{"formula": "C9H14GdN3O10", "sg": "P-1", "xc": "r2SCAN+rVV10", "mean Bader atomic volume of nitrogen [Å^3]": 12.1, "mean Bader atomic volume of hydrogen [Å^3]": 4.3, "mean Bader atomic volume of gadolinium [Å^3]": 13.9, "mean Bader atomic volume of carbon [Å^3]": 6.0, "mean Bader atomic volume of oxygen [Å^3]": 16.8}
{"formula": "C₁₆H₁₂NiO₁₂", "sg": "P1̄", "xc": "r2SCAN+rVV10", "mean Bader atomic volume of nickel [Å^3]": 8.9, "mean Bader atomic volume of hydrogen [Å^3]": 3.0, "mean Bader atomic volume of carbon [Å^3]": 8.4, "mean Bader atomic volume of oxygen [Å^3]": 15.4}
{"formula": "Ca3CuAg2", "sg": "Pnma", "xc": "DFT-r2SCAN", "mean Bader atomic volume of calcium [Å^3]": 16.6, "mean Bader atomic volume of copper [Å^3]": 25.0, "mean Bader atomic volume of silver [Å^3]": 40.8}
{"formula": "Li₂MgPd₄Al", "sg": "R3̄m", "xc": "DFT-r2SCAN", "mean Bader atomic volume of lithium [Å^3]": 3.0, "mean Bader atomic volume of magnesium [Å^3]": 5.4, "mean Bader atomic volume of palladium [Å^3]": 23.1, "mean Bader atomic volume of aluminum [Å^3]": 6.8}
{"formula": "MgAg₂Ga₈", "sg": "C2/m", "xc": "DFT-r2SCAN", "mean Bader atomic volume of magnesium [Å^3]": 5.9, "mean Bader atomic volume of silver [Å^3]": 23.5, "mean Bader atomic volume of gallium [Å^3]": 20.3}
{"formula": "Sc₆NiGa₅", "sg": "Cmmm", "xc": "DFT-r2SCAN", "mean Bader atomic volume of scandium [Å^3]": 11.9, "mean Bader atomic volume of nickel [Å^3]": 22.0, "mean Bader atomic volume of gallium [Å^3]": 24.9}
{"formula": "SrMg₃Si₃", "sg": "Cmcm", "xc": "DFT-r2SCAN", "mean Bader atomic volume of strontium [Å^3]": 19.5, "mean Bader atomic volume of magnesium [Å^3]": 7.2, "mean Bader atomic volume of silicon [Å^3]": 37.7}
{"formula": "Y₆UO₁₂", "sg": "R3̄", "xc": "DFT-r2SCAN", "mean Bader atomic volume of yttrium [Å^3]": 12.6, "mean Bader atomic volume of uranium [Å^3]": 14.4, "mean Bader atomic volume of oxygen [Å^3]": 14.8}
{"formula": "antifluorite Rb2O", "sg": "Fm-3m", "xc": "r2SCAN+rVV10", "mean Bader atomic volume of rubidium [Å^3]": 26.3, "mean Bader atomic volume of oxygen [Å^3]": 21.6}
{"formula": "SrCaAgZn", "sg": "F4̄3m", "xc": "DFT-r2SCAN", "mean Bader atomic volume of strontium [Å^3]": 20.6, "mean Bader atomic volume of calcium [Å^3]": 16.4, "mean Bader atomic volume of silver [Å^3]": 37.3, "mean Bader atomic volume of zinc [Å^3]": 34.3}
{"formula": "Ti₃ZnC", "sg": "Cmcm", "xc": "DFT-r2SCAN", "mean Bader atomic volume of titanium [Å^3]": 11.4, "mean Bader atomic volume of zinc [Å^3]": 22.1, "mean Bader atomic volume of carbon [Å^3]": 13.8}
{"formula": "AgSb₅O₁₃", "sg": "Cmcm", "xc": "DFT-r2SCAN", "mean Bader atomic volume of silver [Å^3]": 21.8, "mean Bader atomic volume of antimony [Å^3]": 9.0, "mean Bader atomic volume of oxygen [Å^3]": 13.6}
{"formula": "Zr6CoZn2", "sg": "P-62m", "xc": "DFT-r2SCAN", "mean Bader atomic volume of zirconium [Å^3]": 18.6, "mean Bader atomic volume of cobalt [Å^3]": 20.1, "mean Bader atomic volume of zinc [Å^3]": 22.4}
{"formula": "Mn6FeSnN2", "sg": "P4/mmm", "xc": "DFT-r2SCAN", "mean Bader atomic volume of manganese [Å^3]": 11.8, "mean Bader atomic volume of iron [Å^3]": 15.7, "mean Bader atomic volume of tin [Å^3]": 22.8, "mean Bader atomic volume of nitrogen [Å^3]": 9.9}
{"formula": "Lu₅Si₃B", "sg": "P6₃/mcm", "xc": "DFT-r2SCAN", "mean Bader atomic volume of lutetium [Å^3]": 15.3, "mean Bader atomic volume of silicon [Å^3]": 29.3, "mean Bader atomic volume of boron [Å^3]": 17.4}
{"formula": "Sc2RhIr", "sg": "Fm-3m", "xc": "DFT-r2SCAN", "mean Bader atomic volume of scandium [Å^3]": 9.7, "mean Bader atomic volume of rhodium [Å^3]": 21.4, "mean Bader atomic volume of iridium [Å^3]": 25.3}
{"formula": "VIr₃Al₂", "sg": "P4/mmm", "xc": "DFT-r2SCAN", "mean Bader atomic volume of vanadium [Å^3]": 9.3, "mean Bader atomic volume of iridium [Å^3]": 21.3, "mean Bader atomic volume of aluminum [Å^3]": 4.1}
{"formula": "HfTeSe", "sg": "P21/m", "xc": "r2SCAN+rVV10", "mean Bader atomic volume of hafnium [Å^3]": 13.9, "mean Bader atomic volume of tellurium [Å^3]": 38.8, "mean Bader atomic volume of selenium [Å^3]": 33.2}
{"formula": "MgCoSn", "sg": "P4/nmm", "xc": "DFT-r2SCAN", "mean Bader atomic volume of magnesium [Å^3]": 6.6, "mean Bader atomic volume of cobalt [Å^3]": 17.0, "mean Bader atomic volume of tin [Å^3]": 32.0}
{"formula": "U₂PtC₂", "sg": "I4/mmm", "xc": "DFT-r2SCAN", "mean Bader atomic volume of uranium [Å^3]": 17.6, "mean Bader atomic volume of platinum [Å^3]": 21.0, "mean Bader atomic volume of carbon [Å^3]": 11.6}
{"formula": "MgCuAu₆", "sg": "P4/mmm", "xc": "DFT-r2SCAN", "mean Bader atomic volume of magnesium [Å^3]": 5.5, "mean Bader atomic volume of copper [Å^3]": 11.7, "mean Bader atomic volume of gold [Å^3]": 19.4}
{"formula": "CoPd2O6", "sg": "P-31m", "xc": "r2SCAN+U+rVV10", "mean Bader atomic volume of cobalt [Å^3]": 7.1, "mean Bader atomic volume of palladium [Å^3]": 11.3, "mean Bader atomic volume of oxygen [Å^3]": 11.2}
{"formula": "MnCo₅Ga₂", "sg": "I4/mmm", "xc": "DFT-r2SCAN", "mean Bader atomic volume of manganese [Å^3]": 10.3, "mean Bader atomic volume of cobalt [Å^3]": 11.8, "mean Bader atomic volume of gallium [Å^3]": 11.9}
{"formula": "C₂₄H₃₂N₁₀NiO₁₀", "sg": "P1̄", "xc": "r2SCAN+rVV10", "mean Bader atomic volume of nickel [Å^3]": 9.2, "mean Bader atomic volume of carbon [Å^3]": 9.2, "mean Bader atomic volume of oxygen [Å^3]": 17.7, "mean Bader atomic volume of nitrogen [Å^3]": 13.7, "mean Bader atomic volume of hydrogen [Å^3]": 4.0}